Q: What does r²SCAN give for CaCo$_{2}$In$_{5}$ in Immm?
A: The relative change in magnetic moment per unit volumetric strain, (dM/M)/(dV/V) is 2.88 and the inverse volume compressibility is 56.9 GPa.

Task: estimate the r²SCAN result for CPSc$_{3}$ in Cmcm.
Answer: relative change in magnetic moment per unit volumetric strain, (dM/M)/(dV/V) 0.56 and inverse volume compressibility 112 GPa

Task: estimate the r²SCAN result for Ag6RhF12 in R-3.
Answer: relative change in magnetic moment per unit volumetric strain, (dM/M)/(dV/V) -0.02 and inverse volume compressibility 64.8 GPa

Q: What does r²SCAN give for Eu$_{5}$Pd$_{2}$ in C2/c?
A: The relative change in magnetic moment per unit volumetric strain, (dM/M)/(dV/V) is -0.02 and the inverse volume compressibility is 29.0 GPa.

Q: What does r²SCAN give for Co$_{8}$Zn in I4/mmm?
A: The relative change in magnetic moment per unit volumetric strain, (dM/M)/(dV/V) is 0.37 and the inverse volume compressibility is 199 GPa.

Task: estimate the r2SCAN+rVV10 result for Mo$_{2}$NbS$_{4}$Se$_{2}$ in R3m.
Answer: relative change in magnetic moment per unit volumetric strain, (dM/M)/(dV/V) 0.99 and inverse volume compressibility 39.9 GPa

Task: estimate the r²SCAN result for Ti3PdPt2ZnIn2 in Amm2.
Answer: relative change in magnetic moment per unit volumetric strain, (dM/M)/(dV/V) -0.27 and inverse volume compressibility 143 GPa

Q: What does r²SCAN give for Ce3AgGeS7 in P63?
A: The relative change in magnetic moment per unit volumetric strain, (dM/M)/(dV/V) is 0.11 and the inverse volume compressibility is 64.6 GPa.

Task: estimate the r²SCAN result for FePtV$_{6}$ in Pm$\bar{3}$.
Answer: relative change in magnetic moment per unit volumetric strain, (dM/M)/(dV/V) 3.41 and inverse volume compressibility 212 GPa

Q: What does r²SCAN give for Fe$_{2}$Ga$_{3}$ in P$\bar{3}$m1?
A: The relative change in magnetic moment per unit volumetric strain, (dM/M)/(dV/V) is 0.79 and the inverse volume compressibility is 108 GPa.

Q: What does r²SCAN give for Mn2RuSi in F-43m?
A: The relative change in magnetic moment per unit volumetric strain, (dM/M)/(dV/V) is 1.49 and the inverse volume compressibility is 149 GPa.

Task: estimate the r²SCAN result for Al<sub>2</sub>Mn<sub>2</sub>YC in P4/mmm.
Answer: relative change in magnetic moment per unit volumetric strain, (dM/M)/(dV/V) 1.32 and inverse volume compressibility 104 GPa

Task: estimate the r²SCAN result for Ba$_{4}$Ir$_{2}$O$_{9}$ in P$\bar{3}$m1.
Answer: relative change in magnetic moment per unit volumetric strain, (dM/M)/(dV/V) 0.03 and inverse volume compressibility 88.8 GPa

Q: What does r²SCAN give for FeCo2Al4 in I4/mmm?
A: The relative change in magnetic moment per unit volumetric strain, (dM/M)/(dV/V) is 3.37 and the inverse volume compressibility is 132 GPa.

Q: What does r²SCAN give for Fe$_{3}$RhZr$_{4}$ in Pmmm?
A: The relative change in magnetic moment per unit volumetric strain, (dM/M)/(dV/V) is 3.60 and the inverse volume compressibility is 116 GPa.

Task: estimate the r²SCAN result for As$_{2}$TiV in P$\bar{3}$m1.
Answer: relative change in magnetic moment per unit volumetric strain, (dM/M)/(dV/V) 1.32 and inverse volume compressibility 103 GPa

Task: estimate the r²SCAN result for Fe$_{5}$Si in C2/m.
Answer: relative change in magnetic moment per unit volumetric strain, (dM/M)/(dV/V) 0.74 and inverse volume compressibility 172 GPa

Q: What does r²SCAN give for CoTaV in Amm2?
A: The relative change in magnetic moment per unit volumetric strain, (dM/M)/(dV/V) is 3.46 and the inverse volume compressibility is 207 GPa.

Q: What does r²SCAN give for FeGa$_{5}$Y in P4/mmm?
A: The relative change in magnetic moment per unit volumetric strain, (dM/M)/(dV/V) is 1.45 and the inverse volume compressibility is 84.1 GPa.

Q: What does r²SCAN give for CeCoAl4 in Pmma?
A: The relative change in magnetic moment per unit volumetric strain, (dM/M)/(dV/V) is 0.15 and the inverse volume compressibility is 87.4 GPa.

Task: estimate the r²SCAN result for TbCr4Al8 in I4/mmm (remark: 4f moments left out).
Answer: relative change in magnetic moment per unit volumetric strain, (dM/M)/(dV/V) 0.99 and inverse volume compressibility 97.2 GPa

Q: What does r²SCAN give for BY in P4/mmm?
A: The relative change in magnetic moment per unit volumetric strain, (dM/M)/(dV/V) is 0.97 and the inverse volume compressibility is 70.6 GPa.

Q: What does r²SCAN give for Fe$_{2}$Rh$_{5}$Zn in I4/mmm?
A: The relative change in magnetic moment per unit volumetric strain, (dM/M)/(dV/V) is 0.75 and the inverse volume compressibility is 216 GPa.

Task: estimate the r²SCAN result for CoCuSc$_{2}$ in P4/mmm.
Answer: relative change in magnetic moment per unit volumetric strain, (dM/M)/(dV/V) 1.54 and inverse volume compressibility 94.5 GPa

Task: estimate the r²SCAN result for La2MnGe4 in Amm2.
Answer: relative change in magnetic moment per unit volumetric strain, (dM/M)/(dV/V) 0.45 and inverse volume compressibility 70.2 GPa

Q: What does r²SCAN give for AuGd$_{2}$ in Pnma?
A: The relative change in magnetic moment per unit volumetric strain, (dM/M)/(dV/V) is 0.08 and the inverse volume compressibility is 59.9 GPa.

Task: estimate the r²SCAN result for Pt$_{2}$Ru in Immm.
Answer: relative change in magnetic moment per unit volumetric strain, (dM/M)/(dV/V) 5.58 and inverse volume compressibility 262 GPa

Task: estimate the r²SCAN result for FeNiV$_{6}$ in Pm$\bar{3}$.
Answer: relative change in magnetic moment per unit volumetric strain, (dM/M)/(dV/V) 7.20 and inverse volume compressibility 198 GPa

Task: estimate the r²SCAN result for Ga$_{3}$Ni$_{2}$RhTi$_{3}$ in P$\bar{6}$2m.
Answer: relative change in magnetic moment per unit volumetric strain, (dM/M)/(dV/V) -0.91 and inverse volume compressibility 163 GPa

Q: What does r²SCAN give for IrN$_{3}$Sr$_{3}$ in P6$_{3}$/m?
A: The relative change in magnetic moment per unit volumetric strain, (dM/M)/(dV/V) is 1.29 and the inverse volume compressibility is 73.1 GPa.

Task: estimate the r²SCAN result for Zr6FeZn2 in P-62m.
Answer: relative change in magnetic moment per unit volumetric strain, (dM/M)/(dV/V) 6.80 and inverse volume compressibility 95.8 GPa

Q: What does r²SCAN give for CuSc$_{3}$Se in Cmcm?
A: The relative change in magnetic moment per unit volumetric strain, (dM/M)/(dV/V) is 1.71 and the inverse volume compressibility is 77.1 GPa.